[DFT (r2SCAN)] stillwellite-type lanthanum borogermanate (P31): isochoric specific heat at 298 K = 0.439 J/(g K)
[r²SCAN+U] BaFe2(P2O7)F2 (Pmmn): isochoric specific heat at 298 K = 0.542 J/(g K)
[r²SCAN+rVV10] RhTeCl (C2/m): isochoric specific heat at 298 K = 0.265 J/(g K)
[r²SCAN+rVV10] PtSeS (P21/m): isochoric specific heat at 298 K = 0.222 J/(g K)
[r²SCAN+rVV10] ordered MgTe0.5S0.5 (I-42d): isochoric specific heat at 298 K = 0.435 J/(g K)
[DFT (r2SCAN)] CsBF4 (Pnma): isochoric specific heat at 298 K = 0.497 J/(g K)
[DFT (r2SCAN)] lithium holmium tungsten oxide LiHoW2O8 (P2/c): isochoric specific heat at 298 K = 0.332 J/(g K)
[DFT (r2SCAN)] Ga7AlAs8 (F-43m): isochoric specific heat at 298 K = 0.330 J/(g K)
[r²SCAN+U] gallium chromium vanadium oxide GaCrV2O6 (R3): isochoric specific heat at 298 K = 0.580 J/(g K)
[r²SCAN+rVV10] KYGeS4 (P21): isochoric specific heat at 298 K = 0.482 J/(g K)
[r²SCAN+rVV10] La4N2Te2Se (C2/m): isochoric specific heat at 298 K = 0.225 J/(g K)
[DFT (r2SCAN)] Na3POS3 (Cmc21): isochoric specific heat at 298 K = 0.801 J/(g K)
[DFT (r2SCAN)] BaMn2P2 (I4/mmm): isochoric specific heat at 298 K = 0.372 J/(g K)
[r²SCAN+U] silver iron vanadium oxide AgFeV2O7 (P-1): isochoric specific heat at 298 K = 0.549 J/(g K)
[r²SCAN+U] SrMgNi(PO4)2 (P-1): isochoric specific heat at 298 K = 0.604 J/(g K)
[DFT (r2SCAN)] monazite-type praseodymium phosphate: isochoric specific heat at 298 K = 0.426 J/(g K)
[DFT (r2SCAN)] barium lanthanum iridium oxide Ba3LaIrO6 (R-3c): isochoric specific heat at 298 K = 0.283 J/(g K)
[DFT (r2SCAN)] Ca2Nb2O7 (C2/m): isochoric specific heat at 298 K = 0.555 J/(g K)
[DFT (r2SCAN)] rubidium lithium gallium fluoride Rb2LiGaF6 (R-3m): isochoric specific heat at 298 K = 0.602 J/(g K)
[DFT (r2SCAN)] Sr2AlO3F (P4/nmm): isochoric specific heat at 298 K = 0.520 J/(g K)
[DFT (r2SCAN)] LiGaGeO4 (R-3): isochoric specific heat at 298 K = 0.579 J/(g K)
[r²SCAN+rVV10] cesium thulium zinc telluride CsTmZnTe3 (Cmcm): isochoric specific heat at 298 K = 0.195 J/(g K)
[DFT (r2SCAN)] LiBaBS3 (P21/c): isochoric specific heat at 298 K = 0.495 J/(g K)
[DFT (r2SCAN)] Sr2Ag2TeSeF2 (P4mm): isochoric specific heat at 298 K = 0.300 J/(g K)